Compound & Space group & Functional & Remark & Result \\
\hline
PtZr$_3$S$_8$ & P$\bar{3}$m1 & HSE06+D3 & - & unit cell volume 263.4 Å³; number of formula units Z 1 \\
IrPtGe4 & P4/mmm & DFT-HSE06 & - & unit cell volume 104.9 Å³; number of formula units Z 1 \\
calcium thioaluminate & Pc & r²SCAN+rVV10 & - & unit cell volume 326.8 Å³; number of formula units Z 2; volume per atom 23.34 Å³ \\
Fe4AlSi3 & R3 & DFT-r2SCAN & - & unit cell volume (hexagonal axes, Z = 3) 272.6 Å³ \\
Co$_2$Cu$_2$Te$_5$Se & Pmmn & DFT-r2SCAN & - & unit cell volume 448.6 Å³; number of formula units Z 2 \\
Cu$_3$Co$_3$Ni$_5$ & Cm & DFT-PBEsol & - & unit cell volume 233.8 Å³; number of atoms in the cell 22 \\
chalcopyrite magnesium germanium arsenide & - & N12 & - & unit cell volume 387.5 Å³; number of atoms in the cell 16 \\
Sn$_3$Si$_3$Ge$_2$ & Cm & DFT-PBEsol & - & unit cell volume 413.5 Å³; number of formula units Z 2 \\
rhombohedral barium titanium oxide & - & PET-OMat-S (machine-learned potential) & - & unit cell volume (hexagonal axes) 203.4 Å³; number of atoms in the cell 15 \\
MnSnF6 & P-1 & MACE-MPA-0 (machine-learned potential) & not the ground state & unit cell volume 133.0 Å³; number of atoms in the cell 8 \\
AlGaInP$_3$ & P3m1 & PET-MAD-S 1.6 (machine-learned potential) & - & unit cell volume 132.6 Å³; number of atoms in the cell 6 \\
NiLiBC & P4/nmm & DFT-r2SCAN & - & unit cell volume (Z = 2) 87.49 Å³ \\
Bi$_2$Ba & I4$_1$/amd & SOGGA & - & unit cell volume (Z = 4) 414.5 Å³; volume per atom 34.54 Å³ \\
Mn4Pd3Fe & P4/mmm & DFT-PBEsol & - & unit cell volume 107.0 Å³; number of formula units Z 1; volume per atom 13.37 Å³ \\
InYCu & P6$_3$/mmc & DFT (LDA) & - & unit cell volume (6 atoms) 120.9 Å³ \\
ordered RuSi$_{0.5}$Ge$_{0.5}$ & P2$_1$ & MACE-MPA-0 (machine-learned potential) & - & unit cell volume 111.5 Å³; number of atoms in the cell 8 \\
TlCu3O2 & P2 & N12 & - & unit cell volume (Z = 2) 194.9 Å³ \\
In$_2$SrSi$_2$ & I4/mmm & DFT-r2SCAN & - & unit cell volume (Z = 2) 244.6 Å³ \\
rubidium dititanate & C2/m & r²SCAN+rVV10 & - & unit cell volume (18 atoms) 294.1 Å³ \\
Cu3PS4 & Pmn21 & PET-MAD-S 1.6+D3(BJ) (machine-learned potential) & - & unit cell volume (16 atoms) 269.5 Å³ \\
AuAgBa$_2$O$_4$ & C2/m & SevenNet-l3i5 (machine-learned potential) & - & unit cell volume (Z = 2) 300.4 Å³ \\
Sn$_3$MgO$_4$ & Pmm2 & r²SCAN+D3(BJ) & - & unit cell volume 136.8 Å³; number of atoms in the cell 8 \\
Os$_7$V$_2$C & R3m & DFT-r2SCAN & - & unit cell volume (hexagonal axes) 387.9 Å³; number of formula units Z 3 \\
NiZnTe & P4/nmm & DFT-PBEsol & - & unit cell volume 101.6 Å³; number of formula units Z 2 \\